First-principles data

r2SCAN run on orthorhombic Ca₂LaGa₄ (Immm) finished: occupation n_5d per La atom = 2.0, band center ε_5d − EF of occupied La states = -1.78 eV, occupation n_4f per La atom = 0.1, band center ε_4f − EF of occupied La states = -1.31 eV, occupation n_4s per Ga atom = 1.2, band center ε_4s − EF of occupied Ga states = -6.17 eV
r2SCAN run on triclinic K₃GeO₃(NH₂) (P-1) finished: elastic constant C45 = 3.5 GPa, elastic constant C46 = -2.2 GPa, elastic constant C56 = -5.4 GPa
r2SCAN run on trigonal Ti₃TaGe₂C₂ (P3m1) finished: Fermi-level DOS including spin-orbit effects = 0.39 per eV per atom
vdW-DF2 run on trigonal Li₂BaMnV₂O₈ (P-3) finished: largest single-site spin moment (m_max) = 4.404 μB
HSE06 + spin-orbit coupling run on Y2AgP2O (C2/m) finished: ni(300 K) = 1.8e+16 per cm³, ni(600 K) = 1.8e+18 per cm³, ni(900 K) = 1.1e+19 per cm³
r2SCAN run on SrRu2GeP (I4mm) finished: occupation n_3p per P atom = 3.5, band center ε_3p − EF of occupied P states = -4.45 eV
r2SCAN run on hexagonal YPd₂Al (P6₃/mmc) finished: basal-plane ρe-ph at room temperature = 14.26 μΩ·cm, c-axis electron-phonon resistivity at room temperature = 24.31 μΩ·cm, EPC constant λ = 0.382, electron mean free path at room temperature = 7.683 nm
r2SCAN + spin-orbit coupling run on Nb9VO25 (I-4), electrons finished: (S²σ/τ)_max at room temperature = 6.0 ×10¹⁰ W/(m K² s), (S²σ/τ)_max at T = 600 K = 7.9 ×10¹⁰ W/(m K² s), (S²σ/τ)_max at T = 900 K = 10 ×10¹⁰ W/(m K² s)
r2SCAN run on Lu5Y11O24 (P1) finished: n for E ∥ (θ = 45° from z, φ = 19° from x) = 1.944, n for E ∥ (θ = 66° from z, φ = −97° from x) = 1.945, n for E ∥ (θ = 54° from z, φ = 154° from x) = 1.947
r2SCAN run on tetragonal TiCrAl₆ (P4/mmm) finished: reflectivity (450 nm) = 54 %, reflectivity (550 nm) = 59 %, reflectivity (633 nm) = 57 %, reflectivity (650 nm) = 57 %
r2SCAN+rVV10 with HSE06 band edges run on YPtSb(110)/Si(110) heterointerface finished: valence-band edge of YPtSb above that of Si = 0.569 eV, conduction-band edge of YPtSb above that of Si = 0.0961 eV
GAM run on A-type lutetia (P-3m1) finished: calculated band gap = 3.7 eV [expt.: Lu2O3 (cubic, Ia-3): band gap = 5.8 eV]
HSE06 run on A-lanthana, Va_{La}–Al_{La} pair (remark: the host may rearrange around Al_La–v_La(0); the host may rearrange around Al_La–v_La(-1); Al_La–v_La can rearrange into a lower defect) finished: acceptor ionization energy (0/-) = 1.15 eV, (0/-) charge transition level below the CBM = 4.16 eV
r2SCAN run on orthorhombic Ca₃In₂Ge₃ (Cmcm) finished: free-carrier plasma frequency = 1.85 eV, rms band velocity at the Fermi level = 3.49 ×10⁵ m/s, bulk resistivity × electron mean free path = 55.8 ×10⁻¹⁶ Ω m², ωp,min = 1.62 eV, largest principal plasma frequency = 2.13 eV, resistivity × MFP along the best axis = 45.2 ×10⁻¹⁶ Ω m²
rMS-RPBEl run on tetragonal FePd₅ (P4/mmm) finished: net magnetic moment μ = 0.8 μB per atom
HISS run on Co3Cu (P-6m2), Pd substituting for Cu, 25% Pd (remark: doubtful: the cell isn't fully relaxed) finished: electronic DOS in a window of about ±0.4 eV centered on the Fermi energy = 0.332 states/eV per atom, spin polarisation in the vicinity of the Fermi level = -31.46 %, total spin moment per cell = 23.52 μB, largest single-site spin moment (m_max) = 2.189 μB
r2SCAN run on LaCu2InSn (P4/nmm) finished: lanthanum 5d density of states at the Fermi energy per eV per lanthanum atom = 0.74, lanthanum 4f density of states at the Fermi energy per eV per lanthanum atom = 0.084, copper 3d density of states at the Fermi energy per eV per copper atom = 0.11, indium 5s density of states at the Fermi energy per eV per indium atom = 0.038, indium 5p density of states at the Fermi energy per eV per indium atom = 0.38, tin 5s density of states at the Fermi energy per eV per tin atom = 0.024
r2SCAN run on tetragonal YbCoIn₅ (P4/mmm) finished: bulk elastic modulus = 65 GPa
r2SCAN run on tetragonal SrTaIr (P4/nmm) finished: electronic DOS in a window of about ±0.4 eV centered on the Fermi energy = 0.722 states/eV per atom
r2SCAN run on orthorhombic LiPuHfS₄ (Imma) finished: shortest Li–S distance = 2.46 Å, shortest Hf–S distance = 2.54 Å, shortest Pu–S distance = 2.76 Å
PBEsol run on tetragonal ZrNi₂Si₂ (I4/mmm) finished: bulk elastic modulus = 185 GPa
r2SCAN run on trigonal NaMgRuCl₆ (P-31c) finished: shortest Ru–Cl distance = 2.38 Å, shortest Mg–Cl distance = 2.50 Å, shortest Na–Cl distance = 2.81 Å
HSEsol run on cubic V₂Si₂O₇ (Fd-3m) finished: calculated band gap = 3.5 eV
r2SCAN run on Au5InSb2 (P21/m), 121Sb Mössbauer spectrum finished: δIS (Sb, rel. to InSb) = -2.29 mm/s, quadrupolar coupling constant at the Sb nucleus = -4.32 mm/s, antimony electric field gradient (Vzz) = 9.86 ×10²¹ V/m², quadrupole asymmetry parameter for antimony = 0.12